Crystal & Symmetry & Method & Remark & Result \\
\hline
La2GeAs & Cmcm & r²SCAN+rVV10 & - & germanium electric field gradient (V$_{zz}$) -13.9 ×10²¹ V/m²; quadrupole asymmetry parameter for germanium 0.23; size of the Ge NMR quadrupolar coupling C$_{Q}$ 65.9 MHz; maximum germanium nuclear quadrupole resonance (NQR) frequency 10.9 MHz; arsenic electric field gradient (V$_{zz}$) -1.64 ×10²¹ V/m²; quadrupole asymmetry parameter for arsenic 0.13 \\
HfAu$_{4}$Zn$_{3}$ & P4/mmm & r²SCAN & doubtful & lattice parameter a 4.469 Å; c 6.685 Å; mean bond length between the Hf site and its 8 nearest neighbours 2.833 Å \\